At the PBEsol, harmonic, on the crystal relaxed again in that level, corundum-type Ta2Mg4O9 shows a highest phonon at Γ with LO-TO splitting of 801 cm⁻¹. At the r²SCAN+D3 level, anatase titanium dioxide [I4_1/amd] shows a highest phonon at Γ with LO-TO splitting of 869 cm⁻¹.